Simulation summary

Compound  Symmetry  Method  Position of the reflectivity dip [nm]  dip reflectivity R_dip [%]
Mn₃ZnC  Pm3̄m  DFT-r2SCAN  600  45